First-principles data

[HSEsol] orthorhombic Al₂W₃O₁₂: computed bandgap = 6.22 eV
[r2SCAN+U] MgV3O6 (P1): computed bandgap = 0.43 eV
[DD-r2SCANH] Cs₂LiGaF₆ (#225): computed bandgap = 11.62 eV
[r2SCAN+U] Fe3GeO6 (Cm): computed bandgap = 0.26 eV
[hybrid DFT (HSE06)] MgTl₂CdF₆ (#123), under an applied pressure of 3 GPa: computed bandgap = 5.04 eV
[M06-SX] NaAlO₂ (#122): computed bandgap = 6.25 eV
[HSE06+D3(BJ)] C₃H₃IN₂O₃ (#11), under an applied pressure of 4.5 GPa: computed bandgap = 3.31 eV
[DFT (PBEsol)] Sr₂Li₂CoO₂S₂ (#139), -0.75% strain applied along the [001] axis: computed bandgap = 0.00 eV